First-principles data

compound & symmetry & method & result \\
\hline
CdBi2 & I4122 & r²SCAN+rVV10 & energy above hull 67 meV/atom; cohesive energy 2.07 eV/atom; states at Fermi level 0.07 per eV per atom; unenhanced Sommerfeld coefficient 0.54 mJ/(mol K²); density 8.64 g/cm³; formation energy with spin-orbit coupling 0.084 eV/atom \\
Zr2Cu2Al3 & Cmcm & DFT (r2SCAN) & energy above hull 108 meV/atom; cohesive energy 4.68 eV/atom; states at Fermi level 0.29 per eV per atom; unenhanced Sommerfeld coefficient 4.76 mJ/(mol K²); density 5.51 g/cm³ \\
Ba2PdZn5 & Cmcm & DFT (r2SCAN) & energy above hull 88 meV/atom; cohesive energy 2.22 eV/atom; states at Fermi level 0.41 per eV per atom; unenhanced Sommerfeld coefficient 7.68 mJ/(mol K²); density 6.36 g/cm³ \\
Fe4Co5 & I4/mmm & DFT (r2SCAN) & energy above hull 51 meV/atom; cohesive energy 4.84 eV/atom; states at Fermi level 0.60 per eV per atom; unenhanced Sommerfeld coefficient 12.78 mJ/(mol K²); density 8.41 g/cm³ \\